a-Ni66P7Si27 | r2SCAN meta-GGA (remark: a learned potential made the glass; some cells are partly ordered; this method failed its lab check) | overall thermal conductivity λ at 300 K: 5.44 W m-1 K-1 | electronic thermal conductivity κe at T = 300 K: 4.65 W m-1 K-1 | κ_lat at T = 300 K: 0.79 W m-1 K-1